Simulation summary

r2SCAN+rVV10 run on Hg4MnTe5 (space group I-4) finished: principal EFG component V_zz at the Mn site = 0.154 ×10²¹ V/m², asymmetry parameter of the electric field gradient at Mn = 0.00, size of the Mn NMR quadrupolar coupling C_Q = 1.23 MHz, highest ν_NQR(Mn) = 0.368 MHz
DFT (r2SCAN) run on CaY2Mg6 (space group P6/mmm) finished: principal EFG component V_zz at the Ca site = -0.35 ×10²¹ V/m², asymmetry parameter of the electric field gradient at Ca = 0.00, size of the Ca NMR quadrupolar coupling C_Q = 0.346 MHz, highest ν_NQR(Ca) = 0.074 MHz, principal EFG component V_zz at the Y site = -1.59 ×10²¹ V/m², asymmetry parameter of the electric field gradient at Y = 0.00
r2SCAN+rVV10 run on C7H5BiMoO2 (space group C2/c) finished: principal EFG component V_zz at the Mo site = 13.9 ×10²¹ V/m², asymmetry parameter of the electric field gradient at Mo = 0.31, size of the Mo NMR quadrupolar coupling C_Q = 7.37 MHz, highest ν_NQR(Mo) = 2.17 MHz, principal EFG component V_zz at the Bi site = 55.4 ×10²¹ V/m², asymmetry parameter of the electric field gradient at Bi = 0.88
r2SCAN+rVV10 run on C13H17NO2Se (space group P-1) finished: principal EFG component V_zz at the N site = -6.34 ×10²¹ V/m², asymmetry parameter of the electric field gradient at N = 0.35, size of the N NMR quadrupolar coupling C_Q = 3.13 MHz, highest ν_NQR(N) = 2.63 MHz, principal EFG component V_zz at the Se site = -45.5 ×10²¹ V/m², asymmetry parameter of the electric field gradient at Se = 1
DFT (r2SCAN) run on K3YOs2O9 (space group P-3m1) finished: principal EFG component V_zz at the Y site = -4.04 ×10²¹ V/m², asymmetry parameter of the electric field gradient at Y = 0.00
DFT (r2SCAN) run on MnRh8Pt2 (space group C2/m) finished: principal EFG component V_zz at the Mn site = -0.23 ×10²¹ V/m², asymmetry parameter of the electric field gradient at Mn = 0.65, size of the Mn NMR quadrupolar coupling C_Q = 1.86 MHz, highest ν_NQR(Mn) = 0.521 MHz
DFT (r2SCAN) run on LaAgTiO4 (space group P4/nmm) finished: principal EFG component V_zz at the Ti site = 2.95 ×10²¹ V/m², asymmetry parameter of the electric field gradient at Ti = 0.00, size of the Ti NMR quadrupolar coupling C_Q = 17.6 MHz, highest ν_NQR(Ti) = 3.78 MHz
DFT (r2SCAN) run on Pb2Zn3(PO4)2(TeO3)2 (space group P21/c) finished: principal EFG component V_zz at the Pb site = 7.92 ×10²¹ V/m², asymmetry parameter of the electric field gradient at Pb = 0.83, principal EFG component V_zz at the P site = 1.36 ×10²¹ V/m², asymmetry parameter of the electric field gradient at P = 0.67, principal EFG component V_zz at the Te site = -48.2 ×10²¹ V/m², asymmetry parameter of the electric field gradient at Te = 0.15
r2SCAN+rVV10 run on C9H7FeO4 (space group P-1) finished: principal EFG component V_zz at the Fe site = 8.92 ×10²¹ V/m², asymmetry parameter of the electric field gradient at Fe = 0.93
DFT (r2SCAN) run on HfCo4Sn (space group F-43m) finished: principal EFG component V_zz at the Hf site = 0.00 ×10²¹ V/m², principal EFG component V_zz at the Co site = -6.11 ×10²¹ V/m², asymmetry parameter of the electric field gradient at Co = 0.00, size of the Co NMR quadrupolar coupling C_Q = 62.1 MHz, highest ν_NQR(Co) = 13.3 MHz, principal EFG component V_zz at the Sn site = 0.00 ×10²¹ V/m²
DFT (r2SCAN) run on SrCu9Sn4 (space group I4/mcm) finished: principal EFG component V_zz at the Sr site = -1.35 ×10²¹ V/m², asymmetry parameter of the electric field gradient at Sr = 0.00, size of the Sr NMR quadrupolar coupling C_Q = 9.98 MHz, highest ν_NQR(Sr) = 1.66 MHz, principal EFG component V_zz at the Sn site = 10.8 ×10²¹ V/m², asymmetry parameter of the electric field gradient at Sn = 0.72
DFT (r2SCAN) run on SrBiSbO6 (space group P-31c) finished: principal EFG component V_zz at the Sr site = -2.64 ×10²¹ V/m², asymmetry parameter of the electric field gradient at Sr = 0.00, size of the Sr NMR quadrupolar coupling C_Q = 19.5 MHz, highest ν_NQR(Sr) = 3.24 MHz, principal EFG component V_zz at the Bi site = 14.1 ×10²¹ V/m², asymmetry parameter of the electric field gradient at Bi = 0.00
DFT (r2SCAN) run on BaYMn2S5 (space group P4/mmm) finished: principal EFG component V_zz at the Ba site = 7.20 ×10²¹ V/m², asymmetry parameter of the electric field gradient at Ba = 0.00, size of the Ba NMR quadrupolar coupling C_Q = 41.1 MHz, highest ν_NQR(Ba) = 20.5 MHz, principal EFG component V_zz at the Y site = -0.42 ×10²¹ V/m², asymmetry parameter of the electric field gradient at Y = 0.00
DFT (r2SCAN) run on HfZrTiNi3PdAs4 (space group Pm) finished: principal EFG component V_zz at the Hf site = 13.4 ×10²¹ V/m², asymmetry parameter of the electric field gradient at Hf = 0.93, size of the Hf NMR quadrupolar coupling C_Q = 1092 MHz, highest ν_NQR(Hf) = 212 MHz, principal EFG component V_zz at the Zr site = -3.40 ×10²¹ V/m², asymmetry parameter of the electric field gradient at Zr = 0.28
r2SCAN+U run on TlCoCrF6 (space group Cm) finished: principal EFG component V_zz at the Co site = 9.26 ×10²¹ V/m², asymmetry parameter of the electric field gradient at Co = 0.44, size of the Co NMR quadrupolar coupling C_Q = 94.0 MHz, highest ν_NQR(Co) = 19.8 MHz
DFT (r2SCAN) run on YScAg2Sn2 (space group P3m1) finished: principal EFG component V_zz at the Y site = -1.71 ×10²¹ V/m², asymmetry parameter of the electric field gradient at Y = 0.00, principal EFG component V_zz at the Sc site = -0.99 ×10²¹ V/m², asymmetry parameter of the electric field gradient at Sc = 0.00, size of the Sc NMR quadrupolar coupling C_Q = 5.26 MHz, highest ν_NQR(Sc) = 1.13 MHz